At the r2SCAN+rVV10 level, PaEuAs2 (No. 166) shows a calculated band gap of 0.0 eV.